DFT results

crystal; symmetry; functional; magnitude of the exchange splitting of the valence band edge [eV]
ordered GaI0.5Br0.5; #2; r2SCAN+D4; 0.00